Within DFT (r2SCAN), the chromium molybdenum vanadium nitride Cr2MoVN4 in P-6m2 (P-6m2 configuration, 9% heteroatomic pairs) is found to have a cell volume per atom of 9 Å3/atom.
CsRbNpF6 in P-31c was studied in r2SCAN+U, where its per-atom electron population of the occupied Np(5f) states equals 3.6, its centre of gravity of the occupied Np 5f states with respect to the top of the valence band equals -0.82 eV, its per-atom electron population of the occupied F(2p) states equals 5.6 and its centre of gravity of the occupied F 2p states with respect to the top of the valence band equals -3.55 eV.
Sc4As3S in Cmmm (ε_biax = -2% in the (001) plane) was studied in r2SCAN+SOC, where its near-Fermi-level density of states (DOS, window half-width ≈ 0.2 eV) equals 0.226 states/eV per atom, its E_strain equals 10.43 meV per atom and its average of the two in-plane principal stresses (tension taken as positive) equals -4.336 GPa.
the lanthanum nickel germanide La3Ni2Ge7 in Cmmm was studied in DFT (r2SCAN), where its elastic shear modulus equals 54.4 GPa, its Young's modulus equals 136 GPa, its Poisson coefficient equals 0.25, its calculated density equals 7.17 g/cm³, its inverse volume compressibility equals 90.4 GPa and its universal anisotropy equals 0.10.
Within HISS, D019 Fe3Ga (+1.6% [0001] uniaxial strain) (remark: doubtful) is found to have an E_strain of 2.849 meV per atom and a uniaxial tensile stress (negative in compression) of 4.047 GPa.
Within DFT (r2SCAN), a (100) slab of TbPtAl intermetallic in Pnma (Tb-terminated, with Al beneath) is found to have a γ_surf of 1.5 J/m2.
KLiCrO4 in I-4 (+1% biaxial strain in the (001) plane) was studied in r2SCAN+rVV10 (remark: doubtful), where its hole effective mass mh* harmonically averaged over directions equals 6.080 m0.
Within r2SCAN + spin-orbit coupling, holes in LiMgAsO4 in Pnma is found to have a S at carrier concentration 1e+18 cm⁻³ and T = 300 K of 649 uV/K, a S at carrier concentration 1e+19 cm⁻³ and T = 300 K of 451 uV/K, a S at carrier concentration 1e+20 cm⁻³ and T = 300 K of 259 uV/K and a S at carrier concentration 1e+21 cm⁻³ and T = 300 K of 106 uV/K.
Within r2SCAN + spin-orbit coupling, Nb2CoAl3 intermetallic in P63/mmc is found to have an orbital moment per Co atom (M ∥ c) of 0.101 Bohr magnetons, a niobium orbital moment m_orb for S ∥ a of -0.003 Bohr magnetons and a cobalt orbital moment m_orb for S ∥ a of 0.067 Bohr magnetons.
the beryllium zinc selenide Be3Zn2Se5 in R3m was studied in vdW-DF2, where its electron effective mass equals 0.19 m0.
CoPdAg2In intermetallic in P3m1 (+2.4% equibiaxial strain in (0001), other strain components zero) was studied in PBEsol+DMFT, where its maximum PM-phase persistent d-shell moment equals 1.913 Bohr magnetons and its max. instantaneous d moment equals 1.980 Bohr magnetons.
Sc8CoAg2 intermetallic in C2/m was studied in DFT (r2SCAN), where its local magnetic moment on Co equals 1.22 Bohr magnetons.
Within r2SCAN+rVV10, Mo2N(101) [I41/amd] on CuAlO2(11-20) [P63/mmc] is found to have a shortest distance across the interface of 1.99 angstrom and an interfacial dipole of -0.127 eV.
Within r2SCAN+rVV10, the lead gadolinium silver selenide PbGdAgSe3 in P21/m is found to have a per-atom electron population of the occupied Gd(4f) states of 7.1, a centre of gravity of the occupied Gd 4f states with respect to the top of the valence band of -4.68 eV, a per-atom electron population of the occupied Se(4p) states of 4.7 and a centre of gravity of the occupied Se 4p states with respect to the top of the valence band of -2.07 eV.
Within DFT (r2SCAN), the radium aluminum sulfide RaAl4S7 in Pmn21 is found to have a √⟨u_a²⟩ of Ra at 298 K of 0.148 angstrom, an RMS atomic displacement (Ra, b axis, 298 K) of 0.143 angstrom, a root-mean-square displacement of radium along the c axis at 298 K of 0.141 angstrom, a √⟨u_a²⟩ of Al at 298 K of 0.096 angstrom, an RMS atomic displacement (Al, b axis, 298 K) of 0.097 angstrom and a root-mean-square displacement of aluminum along the c axis at 298 K of 0.099 angstrom.
Hf4AlC2As in P-6m2 was studied in SCAN, where its near-Fermi-level density of states (DOS, window half-width ≈ 0.2 eV) equals 0.401 states/eV per atom.